Computed values

compound & symmetry & method & result \\
\hline
Sr2SnO4 & P42/ncm & r²SCAN & unit-cell volume (Z = 4) 416.6 Å³ \\
LaIr$_2$SiAs & I4mm, #107 & r²SCAN+SOC & volume of the unit cell (10 atoms) 180.1 Å³; volume per atom 18.01 Å³ \\
CaCuHfO$_4$ & I4mm, #107 & GGA-PBE & volume of the conventional unit cell 165.5 Å³; number of formula units Z 2 \\
ZrSe2 & Fm-3m & optB88-vdW & unit cell volume 289.3 Å³; number of atoms in the cell 12; volume per atom 24.10 Å³ \\
HgZn$_3$STe$_3$ & P3m1, #156 & Stillinger-Weber (force field) & unit cell volume 216.8 Å³; number of formula units Z 1; volume per atom 27.10 Å³ \\
IrNiCu & I4mm & HSE06 & volume of the conventional unit cell 73.77 Å³; number of formula units Z 2 \\
CaPtSi & P4/nmm, #129 & r²SCAN & cell volume V (6 atoms) 122.4 Å³ \\
CuMnBr6 & P-1 & r²SCAN+U+rVV10 & conventional cell volume 220.0 Å³; number of atoms in the cell 8; volume per atom 27.50 Å³ \\
Ca$_2$RhO$_4$ & Cmce, #64 & r²SCAN & unit cell volume (Z = 4) 348.3 Å³ \\
BaCu$_2$TiSe$_4$ & Ama2, #40 & HSEsol & volume of the unit cell (Z = 4) 791.4 Å³ \\
SrNi & P63/mmc & r²SCAN & unit-cell volume (12 atoms) 357.5 Å³ \\
AcBi$_2$O$_4$Br & P4/mmm, #123 & r²SCAN & cell volume (Z = 1) 154.1 Å³ \\
BaCu$_2$S$_2$ & I4/mmm, #139 & r²SCAN & unit cell volume 191.1 Å³; number of atoms in the cell 10; volume per atom 19.11 Å³ \\
La$_2$Si$_3$O$_9$ & P6$_3$/m, #176 & r²SCAN+rVV10 & cell volume V 397.0 Å³; number of atoms in the cell 28; volume per atom 14.18 Å³ \\
YGeTe$_3$ & R$\bar{3}$, #148 & r²SCAN+D4 & unit cell volume (hexagonal axes, 30 atoms) 1023 Å³; volume per atom 34.09 Å³ \\
CsSc(SO$_4$)$_2$ & P$\bar{3}$, #147 & r²SCAN+rVV10 & volume of the unit cell 189.0 Å³; number of atoms in the cell 12 \\
Au$_6$ZnCu$_2$ & P$\bar{1}$, #2 & HSE06 & unit cell volume 143.9 Å³; number of formula units Z 1 \\
Mg$_2$Sc$_6$CO & Fm$\bar{3}$m, #225 & r²SCAN & unit-cell volume 753.2 Å³; number of formula units Z 4 \\
CSe$_2$ & Pbcn, #60 & r²SCAN+rVV10 & conventional cell volume 348.5 Å³; number of formula units Z 4 \\
InOCl & Pmmn, #59 & optB86b-vdW & volume of the unit cell 118.4 Å³; number of formula units Z 2 \\
Ta2NbWRu2 & Cmmm, No. 65 & r²SCAN & unit cell volume 192.8 Å³; number of formula units Z 2 \\
TiNb2CN2 & P3m1 & AM05 & unit cell volume (6 atoms) 63.02 Å³; volume per atom 10.50 Å³ \\
LuRu3B2 & P6/mmm & GGA-PBEsol & unit cell volume (Z = 1) 76.01 Å³ \\
ThZrN$_2$ & R$\bar{3}$m, #166 & r²SCAN & volume of the unit cell (hexagonal axes) 172.0 Å³; number of atoms in the cell 12; volume per atom 14.33 Å³ \\
V$_2$Pd & P4/nmm, #129 & r²SCAN & cell volume (Z = 2) 82.83 Å³ \\
MnCo$_5$Pd$_2$ & I4/mmm, #139 & MACE-MPA-0 (machine-learned potential) & cell volume (16 atoms) 199.3 Å³ \\
TiRuAl$_4$ & Cmmm, #65 & SevenNet-l3i5 (machine-learned potential) & unit-cell volume 220.3 Å³; number of formula units Z 2 \\
post-perovskite CaIrO$_3$ & - & r²SCAN+D3 & unit-cell volume 223.6 Å³; number of atoms in the cell 20; volume per atom 11.18 Å³ \\
Ca$_4$Cu & Pm$\bar{3}$m, #221 & GGA-PBEsol & cell volume (5 atoms) 177.2 Å³ \\
Na2GeSeCl2 & Pmn21 & r²SCAN+rVV10 & unit cell volume 538.1 Å³; number of formula units Z 4 \\
TiTaW2 & Cmm2 & EAM (force field) & conventional cell volume (8 atoms) 134.1 Å³ \\
Ti$_4$Mn$_4$N & R$\bar{3}$m, #166 & r²SCAN & unit cell volume (hexagonal axes) 1094 Å³; number of atoms in the cell 81; volume per atom 13.51 Å³ \\